DFT-r2SCAN run on hexagonal V4Al23 (10-11) surface (P63/mmc, #194), Al termination above Al and 6 Al finished: WF = 4.48 eV
r2SCAN+SOC run on tetragonal SrPd2Si2 (100) surface (I4/mmm, #139), 8.5-Å-thick slab finished: WF = 3.78 eV
optB88-vdW run on LaPdGaAl2 (Imm2), (100) surface, 8.6 Å film finished: WF = 3.94 eV
r2SCAN+rVV10 run on Au2TiAl (Fm-3m), (311) surface finished: WF = 4.32 eV
DFT-r2SCAN run on tetragonal HfZr4C4 (101) surface (I4/m, #87), 11.8-Å-thick slab finished: WF = 2.87 eV
DFT-r2SCAN run on Sc6FeSb2 (P-62m), (0001) surface, ending in Sc3Fe over Sc3Sb2 finished: WF = 2.89 eV
DFT-r2SCAN run on tetragonal ordered Hf0.5Ti0.5CuSn2 (001) surface (P4mm, #99), 2 Sn termination above Hf finished: WF = 4.69 eV
DFT-r2SCAN run on orthorhombic ScC (scandium monocarbide) (Pnma, #62), (210)-oriented surface finished: WF = 3.47 eV
r2SCAN+rVV10 run on Hf2CuSi4 (Cmcm), (150) surface finished: WF = 4.66 eV
DFT-r2SCAN run on orthorhombic Y4Rh3Zn (001) surface (Pmmm, #47), YRh termination above YRh and YZn finished: WF = 3.44 eV
DFT-r2SCAN run on tetragonal Hf2CuAu (101) surface (P4mm, #99), Hf termination above Hf and Au finished: WF = 3.66 eV
HSE12s run on hexagonal NiPo (nickel polonide) (P63/mmc, #194), (10-10)-oriented surface, 7.2-Å-thick slab finished: WF = 4.33 eV